First-principles data

| Crystal | Space group | System | Theory | Result |
|---|---|---|---|---|
| Sc2Co | I4/mmm | - | DFT (r2SCAN) | unscreened Drude plasma energy 3.16 eV; lowest volume plasmon energy Ep 12.92 eV; percentage of solar radiation absorbed by an opaque slab 50 %; fraction of daylight transmitted by a 10-nm-thick film 30 %; hyperbolic bandwidth 0.00 eV; average imaginary part of the interband relative permittivity (800–2500 nm) 22 |
| L12 Ni3Sn | Pm-3m | - | TM | average DOS within approximately ±0.4 eV of the Fermi level 0.817 states/eV per atom |
| zinc-blende ZnS | F-43m | - | r2SCAN+U, scaled to measurement | photoluminescence (PL) emission energy of divalent manganese from r2SCAN with a Hubbard U correction 2.21 eV |
| La4IrSeS2 | P2/m | -1.2% uniaxial strain along [001] | DFT-PBEsol | volume per atom 25.6 Å³ per atom |